DFT results

crystal; symmetry; functional; result
GaGeMg2; Amm2; r2SCAN meta-GGA; "electrons per atom (filled shells, Ge 4p) 3.7; band centre from the Fermi level (filled shells, Ge 4p) -3.24 eV"
Fe2O8PaPb; I-4m2; r2SCAN+U; "electrons per atom (filled shells, Pa 6d) 1.5; band centre from the Fermi level (filled shells, Pa 6d) -3.51 eV; electrons per atom (filled shells, Pa 5f) 1.4; band centre from the Fermi level (filled shells, Pa 5f) -2.25 eV; electrons per atom (filled shells, O 2p) 4.8; band centre from the Fermi level (filled shells, O 2p) -2.43 eV"
Ti2Pd9Zn; P4/mmm; r2SCAN meta-GGA; "electrons per atom (filled shells, Ti 3d) 2.7; band centre from the Fermi level (filled shells, Ti 3d) -2.54 eV; electrons per atom (filled shells, Pd 4d) 9.3; band centre from the Fermi level (filled shells, Pd 4d) -2.95 eV; electrons per atom (filled shells, Zn 3d) 10; band centre from the Fermi level (filled shells, Zn 3d) -6.91 eV"
AtGd3S8Si2; C2/c; r2SCAN meta-GGA; "electrons per atom (filled shells, At 6p) 5.2; band centre from the valence band top (filled shells, At 6p) -1.00 eV"
AlNi5Sc4; P4/mmm; r2SCAN meta-GGA; "electrons per atom (filled shells, Sc 3d) 2.0; band centre from the Fermi level (filled shells, Sc 3d) -2.26 eV; electrons per atom (filled shells, Ni 3d) 8.9; band centre from the Fermi level (filled shells, Ni 3d) -2.14 eV; electrons per atom (filled shells, Al 3p) 2.5; band centre from the Fermi level (filled shells, Al 3p) -3.87 eV"
CsGaNpBr6; P312; r2SCAN+U; "electrons per atom (filled shells, Cs 5p) 6.0; band centre from the valence band top (filled shells, Cs 5p) -7.50 eV; electrons per atom (filled shells, Ga 4s) 1.9; band centre from the valence band top (filled shells, Ga 4s) -2.65 eV; electrons per atom (filled shells, Ga 4p) 0.9; electrons per atom (filled shells, Np 6d) 2.2"
GaLa3; P21/m; r2SCAN meta-GGA; "electrons per atom (filled shells, La 5d) 2.3; band centre from the Fermi level (filled shells, La 5d) -1.18 eV; electrons per atom (filled shells, La 4f) 0.1; band centre from the Fermi level (filled shells, La 4f) -0.79 eV; electrons per atom (filled shells, Ga 4s) 1.2; band centre from the Fermi level (filled shells, Ga 4s) -5.84 eV"
C16H24CdN8O8; P-1; r2SCAN+rVV10; "electrons per atom (filled shells, Cd 4d) 10; band centre from the valence band top (filled shells, Cd 4d) -6.83 eV; electrons per atom (filled shells, C 2p) 2.6; band centre from the valence band top (filled shells, C 2p) -5.60 eV; electrons per atom (filled shells, O 2p) 4.9; band centre from the valence band top (filled shells, O 2p) -4.21 eV"
Sc4MgIr3; R-3m; r2SCAN meta-GGA; "electrons per atom (filled shells, Sc 3d) 1.9; band centre from the Fermi level (filled shells, Sc 3d) -2.42 eV; electrons per atom (filled shells, Ir 5d) 8.1; band centre from the Fermi level (filled shells, Ir 5d) -2.87 eV"
H9Rb3Rh2; P63/mmc; r2SCAN meta-GGA; "electrons per atom (filled shells, Rb 4p) 6.0; band centre from the valence band top (filled shells, Rb 4p) -10.31 eV; electrons per atom (filled shells, Rh 4d) 8.3; band centre from the valence band top (filled shells, Rh 4d) -1.59 eV; electrons per atom (filled shells, H 1s) 1.2; band centre from the valence band top (filled shells, H 1s) -2.74 eV"
Ba3Au4Ga4; Immm; r2SCAN meta-GGA; "electrons per atom (filled shells, Ga 4p) 2.5; band centre from the Fermi level (filled shells, Ga 4p) -2.49 eV"
SnZr4; Imma; r2SCAN meta-GGA; "electrons per atom (filled shells, Zr 4d) 3.2; band centre from the Fermi level (filled shells, Zr 4d) -1.40 eV; electrons per atom (filled shells, Sn 5s) 1.3; band centre from the Fermi level (filled shells, Sn 5s) -8.01 eV; electrons per atom (filled shells, Sn 5p) 3.0; band centre from the Fermi level (filled shells, Sn 5p) -2.92 eV"
AlGaLi2Ni2Ti2; P-4m2; r2SCAN meta-GGA; "electrons per atom (filled shells, Ti 3d) 3.0; band centre from the valence band top (filled shells, Ti 3d) -1.35 eV; electrons per atom (filled shells, Ni 3d) 8.8; band centre from the valence band top (filled shells, Ni 3d) -2.05 eV; electrons per atom (filled shells, Ga 4s) 1.2; band centre from the valence band top (filled shells, Ga 4s) -6.66 eV"
Al3Ga2Sr; C2/m; r2SCAN meta-GGA; "electrons per atom (filled shells, Ga 4s) 1.2; band centre from the Fermi level (filled shells, Ga 4s) -6.41 eV; electrons per atom (filled shells, Ga 4p) 2.5; band centre from the Fermi level (filled shells, Ga 4p) -3.05 eV; electrons per atom (filled shells, Al 3p) 2.1; band centre from the Fermi level (filled shells, Al 3p) -4.22 eV"
MnN4Th2; I4/mmm; r2SCAN meta-GGA; "electrons per atom (filled shells, Mn 3d) 5.0; band centre from the valence band top (filled shells, Mn 3d) -3.64 eV; electrons per atom (filled shells, Th 6d) 1.6; band centre from the valence band top (filled shells, Th 6d) -3.36 eV; electrons per atom (filled shells, Th 5f) 0.6; band centre from the valence band top (filled shells, Th 5f) -2.20 eV"
Cl6GeLi2Mn; R3; r2SCAN+U; "electrons per atom (filled shells, Mn 3d) 5.2; band centre from the valence band top (filled shells, Mn 3d) -3.16 eV; electrons per atom (filled shells, Ge 4s) 2.0; band centre from the valence band top (filled shells, Ge 4s) -5.73 eV; electrons per atom (filled shells, Ge 4p) 1.5; electrons per atom (filled shells, Cl 3p) 5.6"
InLa2Mg; Pmmm; r2SCAN meta-GGA; "electrons per atom (filled shells, La 5d) 2.4; band centre from the Fermi level (filled shells, La 5d) -1.27 eV; electrons per atom (filled shells, La 4f) 0.1; band centre from the Fermi level (filled shells, La 4f) -0.75 eV; electrons per atom (filled shells, In 5s) 1.2; band centre from the Fermi level (filled shells, In 5s) -5.30 eV"
Ag5AsSe6; C2/m; r2SCAN meta-GGA; "electrons per atom (filled shells, Ag 4d) 9.7; band centre from the Fermi level (filled shells, Ag 4d) -4.12 eV; electrons per atom (filled shells, As 4s) 1.9; band centre from the Fermi level (filled shells, As 4s) -10.69 eV; electrons per atom (filled shells, As 4p) 2.8; electrons per atom (filled shells, Se 4p) 4.6"
Nb5Sn6Ti5; Amm2; r2SCAN meta-GGA; "electrons per atom (filled shells, Ti 3d) 3.0; band centre from the Fermi level (filled shells, Ti 3d) -1.50 eV; electrons per atom (filled shells, Nb 4d) 4.3; band centre from the Fermi level (filled shells, Nb 4d) -1.90 eV; electrons per atom (filled shells, Sn 5s) 1.3; band centre from the Fermi level (filled shells, Sn 5s) -8.21 eV"
ZrTi2NiPd3As4; Pm; r2SCAN meta-GGA; "electrons per atom (filled shells, Pd 4d) 9.1; band centre from the Fermi level (filled shells, Pd 4d) -3.92 eV; electrons per atom (filled shells, As 4s) 1.6; band centre from the Fermi level (filled shells, As 4s) -12.10 eV; electrons per atom (filled shells, As 4p) 3.8; band centre from the Fermi level (filled shells, As 4p) -4.22 eV"
La4B4Br5; C2/m; r2SCAN+rVV10; "electrons per atom (filled shells, Br 4p) 5.3; band centre from the Fermi level (filled shells, Br 4p) -5.23 eV"
C18H10Br2N2O4; P21/c; r2SCAN+rVV10; "electrons per atom (filled shells, C 2p) 2.6; band centre from the valence band top (filled shells, C 2p) -5.13 eV; electrons per atom (filled shells, H 1s) 0.6; band centre from the valence band top (filled shells, H 1s) -5.95 eV; electrons per atom (filled shells, O 2p) 4.5; band centre from the valence band top (filled shells, O 2p) -4.45 eV"
AlCu3Zr2; P63/mmc; r2SCAN meta-GGA; "electrons per atom (filled shells, Zr 4d) 3.2; band centre from the Fermi level (filled shells, Zr 4d) -1.73 eV; electrons per atom (filled shells, Cu 3d) 9.7; band centre from the Fermi level (filled shells, Cu 3d) -3.22 eV; electrons per atom (filled shells, Al 3p) 2.8; band centre from the Fermi level (filled shells, Al 3p) -2.74 eV"
Br5Sn2Tl; I4/mcm; r2SCAN+rVV10; "electrons per atom (filled shells, Br 4p) 5.3; band centre from the valence band top (filled shells, Br 4p) -1.97 eV"
C16H12N4S2; P-1; r2SCAN+rVV10; "electrons per atom (filled shells, C 2p) 2.6; band centre from the valence band top (filled shells, C 2p) -5.48 eV; electrons per atom (filled shells, H 1s) 0.6; band centre from the valence band top (filled shells, H 1s) -6.82 eV; electrons per atom (filled shells, N 2p) 3.6; band centre from the valence band top (filled shells, N 2p) -5.21 eV"
YScRu4; F-43m; r2SCAN meta-GGA; "electrons per atom (filled shells, Y 4d) 2.1; band centre from the Fermi level (filled shells, Y 4d) -2.29 eV; electrons per atom (filled shells, Sc 3d) 1.7; band centre from the Fermi level (filled shells, Sc 3d) -1.93 eV; electrons per atom (filled shells, Ru 4d) 7.3; band centre from the Fermi level (filled shells, Ru 4d) -2.56 eV"
CoIr; R-3m; r2SCAN meta-GGA; "electrons per atom (filled shells, Co 3d) 7.7; band centre from the Fermi level (filled shells, Co 3d) -2.66 eV; electrons per atom (filled shells, Ir 5d) 8.0; band centre from the Fermi level (filled shells, Ir 5d) -3.75 eV"
HgIn4Zr5; P4/mmm; r2SCAN meta-GGA; "electrons per atom (filled shells, In 5p) 2.3; band centre from the Fermi level (filled shells, In 5p) -2.80 eV"
CuGa4Ni3Y2; P-4m2; r2SCAN meta-GGA; "electrons per atom (filled shells, Y 4d) 2.0; band centre from the Fermi level (filled shells, Y 4d) -2.50 eV; electrons per atom (filled shells, Ni 3d) 8.9; band centre from the Fermi level (filled shells, Ni 3d) -1.86 eV; electrons per atom (filled shells, Cu 3d) 9.7; band centre from the Fermi level (filled shells, Cu 3d) -3.46 eV"
GeSiTi2Zr2; P4mm; r2SCAN meta-GGA; "electrons per atom (filled shells, Ge 4p) 3.2; band centre from the Fermi level (filled shells, Ge 4p) -2.79 eV; electrons per atom (filled shells, Si 3p) 3.2; band centre from the Fermi level (filled shells, Si 3p) -2.75 eV"
CsP2S4ScSe3; C2; r2SCAN+rVV10; "electrons per atom (filled shells, S 3p) 4.6; band centre from the valence band top (filled shells, S 3p) -2.26 eV"
As4Cd2GeSi; I-4; r2SCAN+rVV10; "electrons per atom (filled shells, Cd 4d) 10; band centre from the valence band top (filled shells, Cd 4d) -8.58 eV; electrons per atom (filled shells, Ge 4s) 1.3; band centre from the valence band top (filled shells, Ge 4s) -9.57 eV; electrons per atom (filled shells, Ge 4p) 2.4; electrons per atom (filled shells, Si 3p) 2.4"